First-principles data

Crystal, Space group, Functional, Total magnetic moment per formula unit [Bohr magnetons]
CsPd4Bi12, No. 204, r2SCAN+rVV10, 0.00